Computed values

Formula, Symmetry, Functional, Remark, Result
GaInO4Zn, Imma, HSE06, -, volume of the unit cell (28 atoms) 322.6 Å³
Cd3PbS6Sn2, Pm, r2SCAN, -, volume of the unit cell (12 atoms) 279.5 Å³
NbPd4Pt, Cmmm, r2SCAN+rVV10+SOC, -, volume of the unit cell 181.2 Å³; number of atoms in the cell 12
InN5Y4, P3m1, r2SCAN, -, volume of the unit cell (80 atoms) 1184 Å³
AgB2Cl8Ni, P-3m1, r2SCAN, -, volume of the unit cell 264.0 Å³; number of atoms in the cell 12; volume per atom 22.00 Å³
MoO6Re, P4mm, PBEsol, -, volume of the unit cell 108.0 Å³; number of atoms in the cell 8
Y2UFe6Ru3B6, R-3m, r2SCAN, -, "volume of the unit cell (hexagonal axes, Z = 3) 639.4 Å³; volume per atom 11.84 Å³"
Al16Fe7Zr6, Fm-3m, r2SCAN, -, volume of the unit cell 1795 Å³; number of formula units Z 4; volume per atom 15.47 Å³
AlB5N3P3, Cm, PET-OMAD-S (machine-learned potential), -, volume of the unit cell 223.1 Å³; number of formula units Z 2; volume per atom 9.297 Å³
VNi3Se4, P-42m, r2SCAN, -, volume of the unit cell (8 atoms) 153.3 Å³; volume per atom 19.16 Å³
In2O7Ti2, C2/m, HSE06, -, volume of the unit cell 299.9 Å³; number of formula units Z 2
β-cristobalite-type GeO2, I-42d, LDA, -, volume of the unit cell 185.1 Å³; number of formula units Z 4
C2HfSi, R3m, PBE, -, "volume of the unit cell (hexagonal axes, Z = 3) 159.6 Å³"
BiI2LiTe, P3m1, r2SCAN+rVV10, -, volume of the unit cell 181.9 Å³; number of atoms in the cell 5; volume per atom 36.39 Å³
IrPt2Ni, Pmmm, r2SCAN, doubtful, volume of the unit cell 56.20 Å³; number of atoms in the cell 4
scheelite-type F4LiSc, -, r2SCAN, -, volume of the unit cell (Z = 4) 248.4 Å³; volume per atom 10.35 Å³